Calculated properties

compound; space group; method; E_onset (direct absorption, α = 1/μm) [eV]; calculated onset energy in excess of the band gap Eg [eV]; E_onset (direct absorption, α = 10/μm) [eV]; direct-transition absorption coefficient α(589 nm) [per μm]; η_max of an ideal 0.5 μm thick solar cell (direct transitions only) [%]
K2NbO3F; I4mm, #107; r²SCAN shifted to the HSE06 gap; 3.97; 0.91; 4.87; 0.00; 0.0
C16H15NO3; P-1; r²SCAN+rVV10 shifted to the HSE06 gap; 3.29; 0.00; 3.31; 0.00; 1.2
LiScSi2O6; P21/c; r²SCAN shifted to the HSE06 gap; 7.21; 0.15; 7.40; 0.00; 0.0
C5H12N8O8; I-4, #82; r²SCAN+rVV10 shifted to the HSE06 gap; 5.32; 0.18; 5.32; 0.00; 0.0